Task: estimate the r²SCAN result for In4Hf3O12 (space group R3).
Answer: density ρ 8.51 g/cc, energy relative to the most stable decomposition products 44 meV per atom and crystal binding energy relative to isolated atoms 6.03 eV per atom

Task: estimate the a learned potential result for amorphous Si$_{30.3}$La$_{6.2}$O$_{50.8}$N$_{12.7}$.
Answer: density ρ 3.189 g/cc, atomic density 71.029 atoms/nm³ and average coordination number of the cations 4.446

Task: estimate the HSE result for tetragonal Br$_{5}$MoORb$_{2}$ (space group I4mm).
Answer: density ρ 3.764 g/cc, mean distance to the closest neighbouring atom 2.638 Å, lattice constant a 7.612 Å, c 10.39 Å and average of the 12 shortest interatomic distances from the Rb site 3.776 Å

Task: estimate the r²SCAN result for amorphous Ta39Ti29B24Nb8 (remark: a learned potential made the glass).
Answer: density ρ 10.4 g/cc

Task: estimate the r²SCAN result for rhombohedral Cu$_{2}$Ga$_{5}$NO$_{2}$ (space group R-3m).
Answer: density ρ 7.09 g/cc, energy relative to the most stable decomposition products 242 meV per atom, crystal binding energy relative to isolated atoms 3.89 eV per atom and DOS at the Fermi level 0.14 per eV per atom

Task: estimate the r²SCAN result for hexagonal Sn$_{3}$Ti$_{5}$ (space group P6$_{3}$/mcm).
Answer: density ρ 6.51 g/cc, energy relative to the most stable decomposition products -1 meV per atom, crystal binding energy relative to isolated atoms 4.54 eV per atom and DOS at the Fermi level 0.67 per eV per atom

Task: estimate the r²SCAN result for ThGaSi (space group I41md).
Answer: density ρ 8.53 g/cc, energy relative to the most stable decomposition products 37 meV per atom, crystal binding energy relative to isolated atoms 5.13 eV per atom and DOS at the Fermi level 0.66 per eV per atom

Q: What does r²SCAN give for triclinic GdO$_{4}$Zr (space group P-1)?
A: The density ρ is 6.26 g/cc, the energy relative to the most stable decomposition products is 70 meV per atom and the crystal binding energy relative to isolated atoms is 6.90 eV per atom.

Task: estimate the r2SCAN+rVV10 result for amorphous Hf$_{19.8}$Y$_{17.5}$O$_{56.4}$N$_{6.3}$ (remark: a learned potential made the glass).
Answer: density ρ 7.50 g/cc

Q: What does r2SCAN+rVV10 give for amorphous Al60Hf20Si20 oxide (remark: a learned potential made the glass)?
A: The density ρ is 4.433 g/cc, the modulus of elasticity in tension is 130.256 GPa, the average coordination number of the cations is 4.814, the average bond distance is 1.855 Å and the ΔE$_{f}$ is -3.251 eV per atom.

Task: estimate the r2SCAN+U result for orthorhombic MgMnO$_{3}$ (space group Pnma).
Answer: density ρ 4.64 g/cc and energy relative to the most stable decomposition products 71 meV per atom

Task: estimate the r²SCAN result for trigonal Ag$_{2}$O$_{4}$ScY (space group P-31m).
Answer: density ρ 5.69 g/cc, energy relative to the most stable decomposition products 17 meV per atom and crystal binding energy relative to isolated atoms 5.63 eV per atom

Task: estimate the r²SCAN result for tetragonal CoZn (space group P4/nmm).
Answer: density ρ 8.44 g/cc, energy relative to the most stable decomposition products 59 meV per atom, crystal binding energy relative to isolated atoms 3.10 eV per atom and DOS at the Fermi level 0.60 per eV per atom

Task: estimate the r²SCAN result for monoclinic CaO$_{16}$W$_{4}$Zn$_{3}$ (space group P2).
Answer: density ρ 7.414 g/cc, mean distance to the closest neighbouring atom 1.875 Å, lattice constant a 6.833 Å, unit-cell parameter b 5.775 Å, c 6.973 Å and lattice parameter β (conventional cell) 92.14 deg

Q: What does r2SCAN+rVV10 give for orthorhombic Bi$_{3}$Ni$_{3}$Ti$_{2}$ (space group Imm2)?
A: The density ρ is 9.40 g/cc, the energy relative to the most stable decomposition products is 62 meV per atom, the crystal binding energy relative to isolated atoms is 4.27 eV per atom and the DOS at the Fermi level is 0.46 per eV per atom.

Task: estimate the r²SCAN result for monoclinic F$_{8}$GeSr$_{2}$ (space group C2/m) (remark: elastically unstable).
Answer: density ρ 4.09 g/cc

Task: estimate the rev-vdW-DF2 result for wurtzite-derived N$_{3}$PZn$_{2}$.
Answer: density ρ 5.33 g/cc and energy relative to the most stable decomposition products -185 meV per atom

Q: What does r2SCAN+rVV10 give for tetragonal AgInS$_{4}$Zn$_{2}$ (space group I-4)?
A: The density ρ is 4.63 g/cc, the energy relative to the most stable decomposition products is 11 meV per atom and the crystal binding energy relative to isolated atoms is 3.44 eV per atom.

Q: What does r2SCAN+rVV10 give for (NO)(BrF4) (space group I4cm)?
A: The density ρ is 3.09 g/cc, the energy relative to the most stable decomposition products is -25 meV per atom and the crystal binding energy relative to isolated atoms is 2.63 eV per atom.

Task: estimate the r²SCAN result for Hg5Cu (space group P4/mmm).
Answer: density ρ 13.13 g/cc, mean distance to the closest neighbouring atom 2.936 Å, lattice constant a 3.099 Å, c 14.04 Å and average of the 12 shortest interatomic distances from the Hg site 3.241 Å

Task: estimate the r²SCAN result for Co2CuIn (space group P4/mmm).
Answer: density ρ 9.043 g/cc, mean distance to the closest neighbouring atom 2.591 Å, lattice constant a 3.664 Å, c 4.052 Å and average of the 12 shortest interatomic distances from the Co site 2.685 Å

In experiments on O7Ti2Y2 (pyrochlore, Fd-3m), the density is 5.03 g/cm³ (directly measured density).
Q: What does r²SCAN give for monoclinic O$_{7}$Ti$_{2}$Y$_{2}$ (space group P2$_{1}$/c)?
A: The density ρ is 4.02 g/cc, the energy relative to the most stable decomposition products is 60 meV per atom and the crystal binding energy relative to isolated atoms is 7.00 eV per atom.

In experiments on Mg2S4Sn (Pnma), the density is 3.237 g/cm³ (orthorhombic, single crystal, calculated from X-ray cell).
Q: What does r2SCAN+rVV10 give for olivine-type Mg$_{2}$S$_{4}$Sn?
A: The density ρ is 3.26 g/cc, the energy relative to the most stable decomposition products is 20 meV per atom and the crystal binding energy relative to isolated atoms is 3.93 eV per atom.

Q: What does a learned potential give for amorphous Si$_{16.8}$Y$_{14.6}$Ta$_{6}$O$_{47}$N$_{15.7}$?
A: The density ρ is 4.726 g/cc, the atomic density is 74.463 atoms/nm³ and the average coordination number of the cations is 5.242.